Calculated properties

When ThOsAl2Si (No. 107) is calculated with DFT-r2SCAN, the cell volume V (Z = 2) is 188.9 Å³.
When FeBe3 (P3m1) is calculated with DFT-r2SCAN, the unit cell volume (Z = 3) is 101.9 Å³ and the volume per atom is 8.490 Å³.
When SrYCuAs2 (No. 160) is calculated with DFT-r2SCAN, the unit cell volume (hexagonal axes) is 702.0 Å³ and the number of atoms in the cell is 30.
When Ga4AsSb3 (No. 25) is calculated with PET-MAD-S 1.6 (machine-learned potential), the unit-cell volume is 218.3 Å³ and the number of formula units Z is 1.
When Cs2BaCd2Te4 (No. 12) is calculated with DFT-r2SCAN, the unit cell volume (Z = 2) is 766.0 Å³.
When Hg2TeBr6 (No. 1) is calculated with r2SCAN+rVV10, the unit cell volume is 290.5 Å³ and the number of atoms in the cell is 9.
When BaCrMoTe4 (No. 1) is calculated with DFT-r2SCAN, the cell volume V is 2222 Å³, the number of formula units Z is 10 and the volume per atom is 31.75 Å³.
When B4AlP3As2 (No. 44) is calculated with BEEF-vdW, the conventional cell volume is 286.4 Å³ and the number of formula units Z is 2.
We ran DFT-PBE on B2 TaMo and found that its conventional cell volume is 33.52 Å³, its number of atoms in the cell is 2 and its volume per atom is 16.76 Å³.
When MgZn3Se3Te (No. 38) is calculated with DFT-PBEsol, the volume of the unit cell is 394.9 Å³ and the number of formula units Z is 2.
We ran DFT-r2SCAN on La6Mg2CoRu (No. 225) and found that its unit-cell volume is 1298 Å³ and its number of atoms in the cell is 40.
When Ti2WRu4Co (No. 12) is calculated with PET-OMat-S (machine-learned potential), the unit cell volume is 228.0 Å³, the number of atoms in the cell is 16 and the volume per atom is 14.25 Å³.
When Sc2AsSb (No. 166) is calculated with DFT-r2SCAN, the volume of the unit cell (hexagonal axes) is 275.4 Å³ and the number of formula units Z is 3.
We ran r2SCANh on Ga8TaNb7O32 (No. 8) and found that its unit cell volume is 1184 Å³, its number of formula units Z is 2 and its volume per atom is 12.33 Å³.
We ran r2SCAN+U on KBaUCl6 (No. 163) and found that its conventional cell volume is 647.3 Å³ and its number of formula units Z is 2.
When InThMo2N5 (No. 2) is calculated with DFT-r2SCAN, the cell volume V (72 atoms) is 937.4 Å³.